When the (11-20) facet of Hf2Ni3CuAl2 (No. 156) (8.2 Å thin film) is calculated with PET-OMat-S (machine-learned potential), the surface energy is 1.96 J/m2.